Calculated properties

Co substituting for Ni in Ni2Si3 (space group P63/mmc) (1 in 12) was studied in DFT-r2SCAN, where its substitutional energy equals 0.1 eV.